DFT results

CoSnSb (space group F-43m)
functional: r2SCAN
plasma frequency: 4.24 eV
root mean square (RMS) electron velocity on the Fermi surface: 5.10 ×10⁵ m/s
ρλ: 16.2 ×10⁻¹⁶ Ω m²

hexagonal Laves phase Ir2Mg
functional: r2SCAN
plasma frequency: 4.47 eV
root mean square (RMS) electron velocity on the Fermi surface: 4.07 ×10⁵ m/s
ρλ: 11.1 ×10⁻¹⁶ Ω m²
lowest Drude plasma frequency: 4.14 eV
maximum plasma energy ħω_p: 4.63 eV
best-axis ρλ: 10.9 ×10⁻¹⁶ Ω m²

rhombohedral CuPt3As8 (space group R-3)
functional: r2SCAN
plasma frequency: 2.93 eV
root mean square (RMS) electron velocity on the Fermi surface: 4.30 ×10⁵ m/s
ρλ: 26.6 ×10⁻¹⁶ Ω m²
lowest Drude plasma frequency: 2.70 eV
maximum plasma energy ħω_p: 3.34 eV
best-axis ρλ: 21.7 ×10⁻¹⁶ Ω m²

rhombohedral MnCe3K3S8 (space group R-3m)
functional: r²SCAN+rVV10
plasma frequency: 0.19 eV
root mean square (RMS) electron velocity on the Fermi surface: 0.17 ×10⁵ m/s
ρλ: 310 ×10⁻¹⁶ Ω m²
lowest Drude plasma frequency: 0.06 eV
maximum plasma energy ħω_p: 0.22 eV
best-axis ρλ: 211 ×10⁻¹⁶ Ω m²

Ba3Pa2PuAs6 (space group C2/m)
functional: r²SCAN+rVV10
plasma frequency: 1.36 eV
root mean square (RMS) electron velocity on the Fermi surface: 1.72 ×10⁵ m/s
ρλ: 54.5 ×10⁻¹⁶ Ω m²
lowest Drude plasma frequency: 1.32 eV
maximum plasma energy ħω_p: 1.41 eV
best-axis ρλ: 51.0 ×10⁻¹⁶ Ω m²

hexagonal InIrDy (space group P-62m)
functional: r2SCAN
plasma frequency: 3.22 eV
root mean square (RMS) electron velocity on the Fermi surface: 3.83 ×10⁵ m/s
ρλ: 19.6 ×10⁻¹⁶ Ω m²
lowest Drude plasma frequency: 2.61 eV
maximum plasma energy ħω_p: 4.18 eV
best-axis ρλ: 11.5 ×10⁻¹⁶ Ω m²

tetragonal ZnNi2Si (space group P4/mmm)
functional: r2SCAN
plasma frequency: 6.41 eV
root mean square (RMS) electron velocity on the Fermi surface: 7.14 ×10⁵ m/s
ρλ: 8.87 ×10⁻¹⁶ Ω m²
lowest Drude plasma frequency: 5.82 eV
maximum plasma energy ħω_p: 6.68 eV
best-axis ρλ: 7.88 ×10⁻¹⁶ Ω m²

orthorhombic In2Au5Cu (space group Pbam)
functional: r2SCAN
plasma frequency: 7.06 eV
root mean square (RMS) electron velocity on the Fermi surface: 11.2 ×10⁵ m/s
ρλ: 11.4 ×10⁻¹⁶ Ω m²
lowest Drude plasma frequency: 6.82 eV
maximum plasma energy ħω_p: 7.32 eV
best-axis ρλ: 11.0 ×10⁻¹⁶ Ω m²

Ba2Ag3Au4In (space group P-4m2)
functional: r2SCAN
plasma frequency: 4.15 eV
root mean square (RMS) electron velocity on the Fermi surface: 7.35 ×10⁵ m/s
ρλ: 21.7 ×10⁻¹⁶ Ω m²
lowest Drude plasma frequency: 2.75 eV
maximum plasma energy ħω_p: 4.69 eV
best-axis ρλ: 17.3 ×10⁻¹⁶ Ω m²

tetragonal GaMnHf2 (space group P4/mmm)
functional: r2SCAN
plasma frequency: 2.81 eV
root mean square (RMS) electron velocity on the Fermi surface: 5.28 ×10⁵ m/s
ρλ: 33.8 ×10⁻¹⁶ Ω m²
lowest Drude plasma frequency: 2.72 eV
maximum plasma energy ħω_p: 2.97 eV
best-axis ρλ: 27.7 ×10⁻¹⁶ Ω m²

hexagonal Ir3ErB2 (space group P6/mmm)
functional: r2SCAN
plasma frequency: 4.29 eV
root mean square (RMS) electron velocity on the Fermi surface: 5.65 ×10⁵ m/s
ρλ: 16.2 ×10⁻¹⁶ Ω m²
lowest Drude plasma frequency: 3.31 eV
maximum plasma energy ħω_p: 5.77 eV
best-axis ρλ: 9.48 ×10⁻¹⁶ Ω m²

orthorhombic ZnAg5La6 (space group Immm)
functional: r2SCAN
plasma frequency: 3.80 eV
root mean square (RMS) electron velocity on the Fermi surface: 4.49 ×10⁵ m/s
ρλ: 16.3 ×10⁻¹⁶ Ω m²
lowest Drude plasma frequency: 3.75 eV
maximum plasma energy ħω_p: 3.87 eV
best-axis ρλ: 15.9 ×10⁻¹⁶ Ω m²

orthorhombic AuAg2MgBa (space group Imm2)
functional: r2SCAN
plasma frequency: 4.53 eV
root mean square (RMS) electron velocity on the Fermi surface: 6.28 ×10⁵ m/s
ρλ: 16.9 ×10⁻¹⁶ Ω m²
lowest Drude plasma frequency: 4.32 eV
maximum plasma energy ħω_p: 4.79 eV
best-axis ρλ: 15.9 ×10⁻¹⁶ Ω m²

tetragonal CuPdYGe2 (space group I-4m2)
functional: r2SCAN
plasma frequency: 5.50 eV
root mean square (RMS) electron velocity on the Fermi surface: 7.96 ×10⁵ m/s
ρλ: 13.2 ×10⁻¹⁶ Ω m²
lowest Drude plasma frequency: 4.88 eV
maximum plasma energy ħω_p: 6.56 eV
best-axis ρλ: 9.31 ×10⁻¹⁶ Ω m²

orthorhombic Ta4CaN6 (space group Cmcm)
functional: r2SCAN
plasma frequency: 2.83 eV
root mean square (RMS) electron velocity on the Fermi surface: 4.79 ×10⁵ m/s
ρλ: 31.2 ×10⁻¹⁶ Ω m²
lowest Drude plasma frequency: 0.92 eV
maximum plasma energy ħω_p: 4.15 eV
best-axis ρλ: 15.9 ×10⁻¹⁶ Ω m²

monoclinic SnAlLa3 (space group C2/m)
functional: r2SCAN
plasma frequency: 1.52 eV
root mean square (RMS) electron velocity on the Fermi surface: 2.31 ×10⁵ m/s
ρλ: 55.2 ×10⁻¹⁶ Ω m²
lowest Drude plasma frequency: 1.18 eV
maximum plasma energy ħω_p: 1.89 eV
best-axis ρλ: 40.1 ×10⁻¹⁶ Ω m²

Sc2Mg3Cu4 (space group P-3m1)
functional: r2SCAN
plasma frequency: 4.72 eV
root mean square (RMS) electron velocity on the Fermi surface: 5.01 ×10⁵ m/s
ρλ: 12.0 ×10⁻¹⁶ Ω m²
lowest Drude plasma frequency: 4.66 eV
maximum plasma energy ħω_p: 4.74 eV
best-axis ρλ: 11.9 ×10⁻¹⁶ Ω m²

tetragonal Ga2CoFe (space group I4/mmm)
functional: r2SCAN
plasma frequency: 2.96 eV
root mean square (RMS) electron velocity on the Fermi surface: 3.67 ×10⁵ m/s
ρλ: 22.4 ×10⁻¹⁶ Ω m²
lowest Drude plasma frequency: 2.90 eV
maximum plasma energy ħω_p: 2.99 eV
best-axis ρλ: 20.4 ×10⁻¹⁶ Ω m²

orthorhombic Al3Pt4Y2 (space group Cmce)
functional: r2SCAN
plasma frequency: 3.24 eV
root mean square (RMS) electron velocity on the Fermi surface: 3.89 ×10⁵ m/s
ρλ: 19.7 ×10⁻¹⁶ Ω m²
lowest Drude plasma frequency: 3.08 eV
maximum plasma energy ħω_p: 3.43 eV
best-axis ρλ: 18.3 ×10⁻¹⁶ Ω m²

monoclinic CaK3F6 (space group P21/c)
functional: r2SCAN
plasma frequency: 0.38 eV
root mean square (RMS) electron velocity on the Fermi surface: 0.26 ×10⁵ m/s
ρλ: 106 ×10⁻¹⁶ Ω m²
lowest Drude plasma frequency: 0.14 eV
maximum plasma energy ħω_p: 0.61 eV
best-axis ρλ: 45.5 ×10⁻¹⁶ Ω m²

orthorhombic Pd2V (space group Immm)
functional: r2SCAN
plasma frequency: 3.68 eV
root mean square (RMS) electron velocity on the Fermi surface: 3.46 ×10⁵ m/s
ρλ: 14.0 ×10⁻¹⁶ Ω m²
lowest Drude plasma frequency: 3.21 eV
maximum plasma energy ħω_p: 4.11 eV
best-axis ρλ: 13.1 ×10⁻¹⁶ Ω m²

orthorhombic CoMg2La3 (space group Cmmm)
functional: r2SCAN
plasma frequency: 3.07 eV
root mean square (RMS) electron velocity on the Fermi surface: 3.34 ×10⁵ m/s
ρλ: 18.9 ×10⁻¹⁶ Ω m²
lowest Drude plasma frequency: 2.66 eV
maximum plasma energy ħω_p: 3.66 eV
best-axis ρλ: 14.0 ×10⁻¹⁶ Ω m²

CaLaPtAg (space group Amm2)
functional: r2SCAN
plasma frequency: 3.73 eV
root mean square (RMS) electron velocity on the Fermi surface: 4.58 ×10⁵ m/s
ρλ: 17.1 ×10⁻¹⁶ Ω m²
lowest Drude plasma frequency: 3.17 eV
maximum plasma energy ħω_p: 4.06 eV
best-axis ρλ: 14.8 ×10⁻¹⁶ Ω m²

orthorhombic Al2Au3Cu (space group Imma)
functional: r2SCAN
plasma frequency: 7.57 eV
root mean square (RMS) electron velocity on the Fermi surface: 12.2 ×10⁵ m/s
ρλ: 10.8 ×10⁻¹⁶ Ω m²
lowest Drude plasma frequency: 7.26 eV
maximum plasma energy ħω_p: 7.95 eV
best-axis ρλ: 9.57 ×10⁻¹⁶ Ω m²

tetragonal Pt4MgY2Ge3 (space group P-4m2)
functional: r2SCAN
plasma frequency: 4.19 eV
root mean square (RMS) electron velocity on the Fermi surface: 4.37 ×10⁵ m/s
ρλ: 13.3 ×10⁻¹⁶ Ω m²
lowest Drude plasma frequency: 4.16 eV
maximum plasma energy ħω_p: 4.24 eV
best-axis ρλ: 12.4 ×10⁻¹⁶ Ω m²

tetragonal MoWV2 (space group P4/mmm)
functional: r2SCAN
plasma frequency: 7.55 eV
root mean square (RMS) electron velocity on the Fermi surface: 6.73 ×10⁵ m/s
ρλ: 6.42 ×10⁻¹⁶ Ω m²

tetragonal Cu2CaBS4 (space group I-42m)
functional: r2SCAN
plasma frequency: 2.35 eV
root mean square (RMS) electron velocity on the Fermi surface: 2.57 ×10⁵ m/s
ρλ: 25.7 ×10⁻¹⁶ Ω m²
lowest Drude plasma frequency: 2.24 eV
maximum plasma energy ħω_p: 2.40 eV
best-axis ρλ: 24.5 ×10⁻¹⁶ Ω m²

orthorhombic ZnMg (space group Pnma)
functional: r2SCAN
plasma frequency: 6.60 eV
root mean square (RMS) electron velocity on the Fermi surface: 10.4 ×10⁵ m/s
ρλ: 12.4 ×10⁻¹⁶ Ω m²
lowest Drude plasma frequency: 6.03 eV
maximum plasma energy ħω_p: 7.15 eV
best-axis ρλ: 11.0 ×10⁻¹⁶ Ω m²

tetragonal InAu2AgSr (space group I-4m2)
functional: r2SCAN
plasma frequency: 5.32 eV
root mean square (RMS) electron velocity on the Fermi surface: 9.14 ×10⁵ m/s
ρλ: 16.2 ×10⁻¹⁶ Ω m²
lowest Drude plasma frequency: 4.88 eV
maximum plasma energy ħω_p: 5.53 eV
best-axis ρλ: 14.8 ×10⁻¹⁶ Ω m²

tetragonal Sn3In4AgBa2 (space group P-4m2)
functional: r2SCAN
plasma frequency: 3.13 eV
root mean square (RMS) electron velocity on the Fermi surface: 5.24 ×10⁵ m/s
ρλ: 31.9 ×10⁻¹⁶ Ω m²
lowest Drude plasma frequency: 1.22 eV
maximum plasma energy ħω_p: 3.74 eV
best-axis ρλ: 23.5 ×10⁻¹⁶ Ω m²

Sc2TiRu3 (space group P4/mmm)
functional: r2SCAN
plasma frequency: 6.12 eV
root mean square (RMS) electron velocity on the Fermi surface: 6.19 ×10⁵ m/s
ρλ: 8.88 ×10⁻¹⁶ Ω m²
lowest Drude plasma frequency: 5.73 eV
maximum plasma energy ħω_p: 6.31 eV
best-axis ρλ: 8.47 ×10⁻¹⁶ Ω m²

monoclinic Au3Ag4Mn (space group C2/m)
functional: r2SCAN
plasma frequency: 5.43 eV
root mean square (RMS) electron velocity on the Fermi surface: 7.68 ×10⁵ m/s
ρλ: 13.9 ×10⁻¹⁶ Ω m²
lowest Drude plasma frequency: 4.87 eV
maximum plasma energy ħω_p: 6.22 eV
best-axis ρλ: 10.8 ×10⁻¹⁶ Ω m²